Computed values

1. ScGa (space group Pm-3m), spin-orbit: if heavy: r2SCAN with the coupling to phonons r2SCAN electronic specific heat coefficient γ, including any spin-orbit correction 2.28 mJ/(mol K²)
2. Sc5GaTe4 (space group I4/m): Eliashberg theory (on r2SCAN's linear response, with PBEsol's spin-orbit correction) r2SCAN electronic specific heat coefficient γ, including any spin-orbit correction 12.95 mJ/(mol K²), r2SCAN superconducting critical temperature from the anisotropic Eliashberg equations with any spin–orbit coupling (SOC) correction applied 0.0 K, r2SCAN e-ph coupling parameter λ (incl. SOC correction, if any) 0.26, isotropic Eliashberg Tc (r2SCAN, SOC-corrected where applicable) 0.0 K, λep⟨(ħω)²⟩ 89.4 meV², ω_log (r2SCAN, with any SOC correction) 15.6 meV
3. ThCoGe2 (space group Cmcm): Eliashberg theory (on r2SCAN's linear response, with PBEsol's spin-orbit correction) r2SCAN electronic specific heat coefficient γ, including any spin-orbit correction 6.94 mJ/(mol K²), r2SCAN superconducting critical temperature from the anisotropic Eliashberg equations with any spin–orbit coupling (SOC) correction applied 0.6 K, λ 0.43, isotropic Eliashberg Tc 0.4 K, clean-limit London penetration depth (r2SCAN, with any spin-orbit correction) 61 nm, intrinsic coherence length ξ0 (r²SCAN, SOC-corrected where applicable) 1093 nm
4. Ti3Ru3AsP2 (space group P-6): r2SCAN with the coupling to phonons r2SCAN electronic specific heat coefficient γ, including any spin-orbit correction 31.19 mJ/(mol K²)